Q: What does r2SCAN give for WLa3N5 (space group I4/mcm)?
A: The conventional cell volume is 569.5 Å³ and the number of atoms in the cell is 36.

Q: What does MACE-MPA-0 (machine-learned potential) give for Cd4RbK3Cl12 (space group Im-3m)?
A: The conventional cell volume is 1174 Å³ and the number of formula units Z is 2.

Q: What does r2SCAN give for SmSiBO5 (space group P31)?
A: The conventional cell volume is 261.1 Å³ and the number of atoms in the cell is 24.

Task: estimate the r2SCAN result for TaHfTbN4 (space group Pbca).
Answer: conventional cell volume 687.7 Å³ and number of atoms in the cell 56

Task: estimate the r2SCAN result for SnO2 (space group Fd-3m).
Answer: conventional cell volume (Z = 8) 687.7 Å³

Q: What does PBE give for Mo4ZrHf (space group F-43m)?
A: The conventional cell volume is 437.7 Å³ and the number of formula units Z is 4.

Q: What does LDA give for Cu2Au (space group Immm)?
A: The conventional cell volume (6 atoms) is 78.27 Å³.

Task: estimate the PBE result for PbMgCa2Ge2 (space group P-4m2).
Answer: conventional cell volume (Z = 1) 170.8 Å³